Rb2TeF7 (C2/c, #15) by r2SCAN => b-axis electron effective mass 7.0 m_e, effective mass of conduction electrons along a direction inclined 17° to the reciprocal lattice vector a* 28 m_e, effective electron mass at 17° to the c direction 33 m_e
Y4Mg3Cu2 (C2/m, #12) by r2SCAN => volume per atom 24 A^3/atom
Sr2Pd2Ga3 (C2/m) by r2SCAN => mean Sr Bader volume 20.4 Å^3, mean Pd Bader volume 24.3 Å^3, mean Ga Bader volume 21.7 Å^3
Nb2InC (R3m, #160) by r2SCAN => average Nb Bader charge 1.18 e, average In Bader charge -0.49 e, average C Bader charge -1.86 e
La7PN5 (Cmcm) by r2SCAN => elastic modulus c11 173 GPa, elastic modulus c12 60.4 GPa, elastic modulus c13 66.2 GPa, elastic modulus c22 161 GPa, elastic modulus c23 73.4 GPa, elastic modulus c33 150 GPa
Ti2Ni2RhIrAl2 (P-4m2, #115) by r2SCAN => mean Ti Bader volume 9.0 Å^3, mean Ni Bader volume 14.6 Å^3, mean Rh Bader volume 22.7 Å^3, mean Ir Bader volume 25.5 Å^3, mean Al Bader volume 6.2 Å^3
ErPt2Si (Pnma, #62) by r2SCAN => PDOS(E_F) of erbium 5d orbitals per eV per atom of Er 0.45, PDOS(E_F) of platinum 5d orbitals per eV per atom of Pt 0.16, PDOS(E_F) of silicon 3p orbitals per eV per atom of Si 0.26
SnN2S2 (C2/m) by r2SCAN+rVV10 => hole effective mass along [010] 0.47 m_e, hole effective mass along the a axis 0.68 m_e, hole effective mass m_h* normal to the (001) plane 45 m_e
Ta2MoTe6 (Cm) by r2SCAN+rVV10 => electric field gradient V_zz at Ta -19.5 ×10²¹ V/m², asymmetry parameter of the electric field gradient at Ta 0.02, Ta quadrupolar coupling constant C_Q (absolute value) 1498 MHz, maximum tantalum nuclear quadrupole resonance (NQR) frequency 321 MHz, electric field gradient V_zz at Mo -7.75 ×10²¹ V/m², asymmetry parameter of the electric field gradient at Mo 0.07
RuAl8, thin film exposing the (100) face, parent-cubic {110} orientation, with a thickness of about 13 Å by LDA => WF 4.1 eV
BaSrAuGe3 (Fmmm, #69) by r2SCAN => PDOS(E_F) of barium 5d orbitals per eV per atom of Ba 0.28, PDOS(E_F) of strontium 4d orbitals per eV per atom of Sr 0.14, PDOS(E_F) of gold 5d orbitals per eV per atom of Au 0.024, PDOS(E_F) of germanium 4s orbitals per eV per atom of Ge 0.009, PDOS(E_F) of germanium 4p orbitals per eV per atom of Ge 0.15
SrZn2(AsO4)2 (P21/c), Tm on Sr's site, in the growth that favours it most by r2SCAN with HSE06 band edges => energy of formation for net charge +1 with the electron chemical potential at the VBM -1.37 eV, energy of formation for net charge -1 with the electron chemical potential at the VBM 6.57 eV
Rb2ZrCl6 (R-3, #148), (11-20)-plane biaxial strain: +1.2% by PET-MAD-S 1.6+D3(BJ) (machine-learned potential) => lowest optical phonon frequency at Γ (imaginary shown as negative) 25.85 1/cm
elpasolite-type (NH4)2NaAlF6 by r2SCAN => average electron effective mass 0.54 m_e
CaY2S4 (Pnma, #62) by r2SCAN => elastic modulus c44 17.6 GPa, elastic modulus c55 35.2 GPa, elastic modulus c66 41.2 GPa
CuV(PO4)2 (P21/m) by r2SCAN => F_vib(50 K) 92 meV per atom, F_vib(100 K) 91 meV per atom, F_vib(200 K) 84 meV per atom, F_vib(298 K) 71 meV per atom, F_vib(600 K) 1 meV per atom, F_vib(1000 K) -143 meV per atom